First-principles data

r2SCAN meta-GGA run on calcite-type AlBO₃, at T = 600 K finished: phononic part of the thermal conductivity = 19 W m-1 K-1, lattice thermal conductivity without isotope scattering = 19 W m-1 K-1, lattice thermal conductivity including grain-boundary scattering (100 nm grains) = 16 W m-1 K-1, lattice component of thermal diffusivity = 4.5 mm²/s, CV/V = 4.29 MJ/(m³ K), heat-capacity-weighted anharmonic linewidth (% of frequency) = 1.4
r2SCAN meta-GGA run on MgGa₂SiN₄ (space group I4̄2m, #121), at T = 300 K finished: phononic part of the thermal conductivity = 86 W m-1 K-1, lattice thermal conductivity without isotope scattering = 92 W m-1 K-1, lattice thermal conductivity including grain-boundary scattering (100 nm grains) = 27 W m-1 K-1, lattice component of thermal diffusivity = 35 mm²/s, CV/V = 2.47 MJ/(m³ K), heat-capacity-weighted anharmonic linewidth (% of frequency) = 0.37
r2SCAN meta-GGA run on Sr2TiO(PO4)2 (space group Cc), at 600 K finished: lattice thermal conductivity along the a axis = 1.8 W m-1 K-1, κL along b = 1.2 W m-1 K-1, lattice part of the thermal conductivity along c = 1.6 W m-1 K-1
r2SCAN meta-GGA run on Cu₃V₂O₈ (space group P2₁/c, #14), at T = 600 K finished: lattice thermal conductivity along the a axis = 3.6 W m-1 K-1, κL along b = 3.9 W m-1 K-1, lattice part of the thermal conductivity along c = 2.2 W m-1 K-1
r2SCAN meta-GGA run on brannerite-type MgV2O6 (space group C2/m), at 600 K finished: phononic part of the thermal conductivity = 3.2 W m-1 K-1, lattice thermal conductivity without isotope scattering = 3.2 W m-1 K-1, lattice thermal conductivity including grain-boundary scattering (100 nm grains) = 3.0 W m-1 K-1, lattice component of thermal diffusivity = 0.95 mm²/s, CV/V = 3.32 MJ/(m³ K), heat-capacity-weighted anharmonic linewidth (% of frequency) = 7.2
r2SCAN meta-GGA run on PbTi₂O₆ (space group C2/m, #12), at T = 300 K finished: lattice thermal conductivity along the a axis = 4.9 W m-1 K-1, κL along b = 7.2 W m-1 K-1, lattice part of the thermal conductivity along c = 5.2 W m-1 K-1
r2SCAN meta-GGA run on ZnPtIrO₆ (space group P3̄1c, #163), at T = 600 K finished: lattice thermal conductivity along the a axis = 3.6 W m-1 K-1, κL along b = 3.6 W m-1 K-1, lattice part of the thermal conductivity along c = 1.9 W m-1 K-1
r2SCAN meta-GGA run on Li₄SrN₂ (space group I4₁/amd, #141), at T = 300 K finished: phononic part of the thermal conductivity = 7.9 W m-1 K-1, lattice thermal conductivity without isotope scattering = 8.1 W m-1 K-1, lattice thermal conductivity including grain-boundary scattering (100 nm grains) = 6.3 W m-1 K-1, lattice component of thermal diffusivity = 3.5 mm²/s, CV/V = 2.29 MJ/(m³ K), heat-capacity-weighted anharmonic linewidth (% of frequency) = 2.3
r2SCAN meta-GGA run on Bi₃InMo₂O₁₂ (space group C2/c, #15), at T = 300 K finished: lattice thermal conductivity along the a axis = 1.5 W m-1 K-1, κL along b = 1.1 W m-1 K-1, lattice part of the thermal conductivity along c = 1.9 W m-1 K-1
r2SCAN meta-GGA run on Ca₃BN₃ (space group P4/mmm, #123), at T = 300 K finished: phononic part of the thermal conductivity = 11 W m-1 K-1, lattice thermal conductivity without isotope scattering = 11 W m-1 K-1, lattice thermal conductivity including grain-boundary scattering (100 nm grains) = 7.8 W m-1 K-1, lattice component of thermal diffusivity = 4.9 mm²/s, CV/V = 2.16 MJ/(m³ K), heat-capacity-weighted anharmonic linewidth (% of frequency) = 1.6
r2SCAN meta-GGA run on spinel Cu₂GeO₄, at T = 300 K finished: phononic part of the thermal conductivity = 20 W m-1 K-1, lattice thermal conductivity without isotope scattering = 20 W m-1 K-1, lattice thermal conductivity including grain-boundary scattering (100 nm grains) = 11 W m-1 K-1, lattice component of thermal diffusivity = 6.9 mm²/s, CV/V = 2.90 MJ/(m³ K), heat-capacity-weighted anharmonic linewidth (% of frequency) = 1.0
r2SCAN meta-GGA run on LiPrO2 (space group P21/c), at 300 K finished: lattice thermal conductivity along the a axis = 3.3 W m-1 K-1, κL along b = 2.5 W m-1 K-1, lattice part of the thermal conductivity along c = 2.7 W m-1 K-1
r2SCAN meta-GGA run on Gd₃AlCrS₇ (space group P1, #1), at T = 300 K finished: phononic part of the thermal conductivity = 1.2 W m-1 K-1, lattice thermal conductivity without isotope scattering = 1.2 W m-1 K-1, lattice thermal conductivity including grain-boundary scattering (100 nm grains) = 0.91 W m-1 K-1, lattice component of thermal diffusivity = 0.68 mm²/s, CV/V = 1.78 MJ/(m³ K), heat-capacity-weighted anharmonic linewidth (% of frequency) = 3.1
r²SCAN+U run on SrCoGe₂O₆ (space group C2/c, #15), at T = 600 K finished: phononic part of the thermal conductivity = 2.7 W m-1 K-1, lattice thermal conductivity without isotope scattering = 2.7 W m-1 K-1, lattice thermal conductivity including grain-boundary scattering (100 nm grains) = 2.2 W m-1 K-1, lattice component of thermal diffusivity = 0.89 mm²/s, CV/V = 3.02 MJ/(m³ K), heat-capacity-weighted anharmonic linewidth (% of frequency) = 4.2
r2SCAN meta-GGA run on YGeF₇ (space group P2₁/c, #14), at T = 600 K finished: lattice thermal conductivity along the a axis = 1.9 W m-1 K-1, κL along b = 1.8 W m-1 K-1, lattice part of the thermal conductivity along c = 1.9 W m-1 K-1
r²SCAN+rVV10 run on CsPrS₂ (space group R3̄m, #166), at T = 300 K finished: lattice thermal conductivity along the a axis = 3.7 W m-1 K-1, κL along b = 3.7 W m-1 K-1, lattice part of the thermal conductivity along c = 2.6 W m-1 K-1
r2SCAN meta-GGA run on Cd₂GeSiP₄ (space group I4̄, #82), at T = 300 K finished: lattice thermal conductivity along the a axis = 13 W m-1 K-1, κL along b = 13 W m-1 K-1, lattice part of the thermal conductivity along c = 12 W m-1 K-1
r2SCAN meta-GGA run on YOF (space group Pnma, #62), at T = 600 K finished: phononic part of the thermal conductivity = 4.0 W m-1 K-1, lattice thermal conductivity without isotope scattering = 4.0 W m-1 K-1, lattice thermal conductivity including grain-boundary scattering (100 nm grains) = 3.4 W m-1 K-1, lattice component of thermal diffusivity = 1.3 mm²/s, CV/V = 3.02 MJ/(m³ K), heat-capacity-weighted anharmonic linewidth (% of frequency) = 5.5
r²SCAN+rVV10 run on wurtz-stannite AgCd₂GaSe₄, at T = 300 K finished: lattice thermal conductivity along the a axis = 1.2 W m-1 K-1, κL along b = 1.1 W m-1 K-1, lattice part of the thermal conductivity along c = 1.3 W m-1 K-1
r²SCAN+rVV10 run on In2TeSe4 (space group I4/m), at 600 K finished: phononic part of the thermal conductivity = 1.6 W m-1 K-1, lattice thermal conductivity without isotope scattering = 1.6 W m-1 K-1, lattice thermal conductivity including grain-boundary scattering (100 nm grains) = 1.2 W m-1 K-1, lattice component of thermal diffusivity = 1.1 mm²/s, CV/V = 1.44 MJ/(m³ K), heat-capacity-weighted anharmonic linewidth (% of frequency) = 4.5
r2SCAN meta-GGA run on Y₆UO₁₂ (space group R3̄, #148), at T = 300 K finished: lattice thermal conductivity along the a axis = 4.4 W m-1 K-1, κL along b = 4.4 W m-1 K-1, lattice part of the thermal conductivity along c = 5.7 W m-1 K-1
r²SCAN+rVV10 run on Ag2AsPS4 (space group P1), at 300 K finished: phononic part of the thermal conductivity = 1.2 W m-1 K-1, lattice thermal conductivity without isotope scattering = 1.2 W m-1 K-1, lattice thermal conductivity including grain-boundary scattering (100 nm grains) = 0.86 W m-1 K-1, lattice component of thermal diffusivity = 0.71 mm²/s, CV/V = 1.64 MJ/(m³ K), heat-capacity-weighted anharmonic linewidth (% of frequency) = 4.5
r2SCAN meta-GGA run on SrGe₇P₁₂ (space group R3̄, #148), at T = 300 K finished: phononic part of the thermal conductivity = 0.93 W m-1 K-1, lattice thermal conductivity without isotope scattering = 0.95 W m-1 K-1, lattice thermal conductivity including grain-boundary scattering (100 nm grains) = 0.88 W m-1 K-1, lattice component of thermal diffusivity = 0.55 mm²/s, CV/V = 1.69 MJ/(m³ K), heat-capacity-weighted anharmonic linewidth (% of frequency) = 4.6
r²SCAN+U run on LiCo₂O₄ (space group P2/m, #10), at T = 600 K finished: lattice thermal conductivity along the a axis = 8.8 W m-1 K-1, κL along b = 12 W m-1 K-1, lattice part of the thermal conductivity along c = 2.0 W m-1 K-1